Li2PdAl in F-43m by PBE => cell volume V (16 atoms) 228.6 Å³
HfSe4Sn in P2/m, #10 by rVV10 => cell volume V (6 atoms) 160.3 Å³
Zn2Si2P3As in C2 by PET-OMAD-S (machine-learned potential) => cell volume V 309.2 Å³, number of atoms in the cell 16
As4CoRh3 in Pm, #6 by r2SCAN+rVV10 => cell volume V (Z = 1) 118.9 Å³
Bi2GaTl in P4/mmm, #123 by PBEsol => cell volume V 111.1 Å³, number of atoms in the cell 4
O2SrZn in R-3m, #166 by PET-OMat-S (machine-learned potential) => cell volume V (hexagonal axes, 12 atoms) 162.3 Å³, volume per atom 13.53 Å³
BIn2Sb3 in Imm2, #44 by PET-MAD-S 1.6 (machine-learned potential) => cell volume V (12 atoms) 339.0 Å³, volume per atom 28.25 Å³
LiC in Immm by AM05 => cell volume V (Z = 4) 93.44 Å³
B2GaNP2 in P3m1, #156 by PET-MAD-S 1.6 (machine-learned potential) => cell volume V 70.36 Å³, number of atoms in the cell 6
ZrTiSi4 in Amm2 by PBEsol => cell volume V (12 atoms) 181.7 Å³, volume per atom 15.14 Å³
PtRu3Y4 in Pmmm, #47 by r2SCAN => cell volume V (8 atoms) 159.0 Å³, volume per atom 19.87 Å³
Ba2CuPd in R3m, #160 by SevenNet-0 (machine-learned potential) => cell volume V (hexagonal axes, 12 atoms) 453.1 Å³